r2SCAN+rVV10 gives AgCaLaTe3 (P21/m) a calculated Eg of 0.96 eV.

hybrid DFT (HSE06) predicts that K2Sc2Bi2S (I4/mmm) has a calculated Eg of 0.00 eV.

sX-LDA gives C2MoSi (R3m) a calculated Eg of 0.00 eV.

DFT (LDA) gives inverse perovskite AlCSc3 a calculated Eg of 0.00 eV.